Calculated properties

Calculations on BaHfZrOs3PtAl2 in Pmmn with r²SCAN yield a magnetic moment of 0.00 μB/formula unit.